DFT results

Ni1 Os3 Y2 in R-3m, no. 166 by DFT-HSE06 -> theoretical band-gap energy 0.0 eV
Al1 Ti3 in Pm-3n, no. 223, keeping the V3Al lattice by DFT (LDA) -> theoretical band-gap energy 0.0 eV; vs experiment: unstrained Al1 Ti3 (P63/mmc): band gap 0 eV (metallic, no gap)
Ge4 Pd2 Sr3, (110)-oriented film, ~8 Å thick, indexed on the ordered crystal's axes, outermost Pd replaced by Pt by optB88-vdW -> theoretical band-gap energy 0.0 eV
Ca5 Mn7 O24 Sr3 Ti1 in Cm, no. 8 by DFT-HSE06 -> theoretical band-gap energy 2.0 eV
Cd2 P2 Ra1 in P-3m1, no. 164 by SCAN0 -> theoretical band-gap energy 2.0 eV
Sc3Co6Si2 in Im-3m by DFT-r2SCAN -> theoretical band-gap energy 0.0 eV
O26 Sr27 in Fm-3m, no. 225 by DFT-HSE06 -> theoretical band-gap energy 1.1 eV
Al2 Hg1 O7 Sb2 in R32, no. 155 by DFT-HSE06 -> theoretical band-gap energy 3.7 eV